[r²SCAN+U] Co2 Mg1 O3 (space group P4/mmm, No. 123): magnetic moment = 0.00 μB per formula unit
[GGA-PBEsol] ZrNi2Si2 (space group I4/mmm): net moment per formula unit = 0.00 μB
[r²SCAN] Ba4 Cd1 (space group I4/mmm, No. 139) (remark: the magnetic order is undecided): total magnetic moment = 0.00 μB per formula unit
[GGA-PBEsol] Ag4 S4 Se3 Te1 (space group P1, No. 1): magnetic moment = 0.00 μB/formula unit
[r²SCAN+U] O4 Se2 Sr1 V2 (space group P1̄, No. 2) (remark: the magnetic order is undecided): magnetic moment = 1.7 μB/formula unit
[r²SCAN] ScPdCuSi2 (space group I-4m2): total spin moment per formula unit = 0.00 μB
[r²SCAN] Na5 O5 Pb1 (space group C2/m, No. 12): magnetic moment per formula unit = 1.00 μB
[PBEsol+U+D3(BJ)] Cu1 Np1 O1 P1 (space group P4/nmm, No. 129) (remark: other calculations of this phase find no net moment): magnetic moment per formula unit = 3.32 μB
[r²SCAN] Ce1 Co3 Ni2 (space group P6/mmm, No. 191): net moment = 4.21 μB/formula unit
[r²SCAN] O2 Pb1 Sr1 (space group P2₁/m, No. 11): net moment per formula unit = 0.00 μB
[r²SCAN] Zr3Fe8Sn (space group P-4m2): net magnetic moment = 15.78 μB/formula unit
[r²SCAN] As1 Ni1 Sc1 (space group P6̄2m, No. 189): total magnetic moment = 0.00 μB/formula unit
[r²SCAN+rVV10] F8 Se1 Si1 (space group P1, No. 1): net magnetic moment = 0.00 μB per formula unit
[r²SCAN+rVV10] Hg1 Se1 (space group Pm3̄n, No. 223): magnetic moment = 0.00 μB/formula unit
[r²SCAN+rVV10] TlI-type SnS: total magnetic moment = 0.00 μB per formula unit
[r²SCAN+rVV10] La3InTe2 (space group Cmcm): total magnetization = 0.00 μB per formula unit
[r²SCAN+U] Cu11 Mn13 O32 (space group R32, No. 155): net magnetic moment = 28.0 μB per formula unit
[r²SCANh] Pb1 Ra1 Se2 (space group R3̄m, No. 166): net moment per formula unit = 0.00 μB
[r²SCAN] Lu1 Pd2 Rh1 (space group P4/mmm, No. 123): net moment per formula unit = 0.00 μB
[HSEsol] PF3 (space group Pnma): M_tot per f.u. = 0.00 Bohr magnetons
[TPSS] Heusler Cu₂CoSn (remark: other calculations of this phase find no net moment): total spin moment = 1.35 μB/formula unit
[r²SCAN+rVV10] Ca1 In1 Zn1 (space group Pnma, No. 62): net moment per formula unit = 0.00 μB
[r²SCAN] Hg1 O6 Se2 Sr1 (space group P2₁/c, No. 14): total spin moment = 0.00 μB per formula unit
[r²SCAN+rVV10] Ba1 Ca1 I4 (space group P2/c, No. 13): net moment per formula unit = 0.00 μB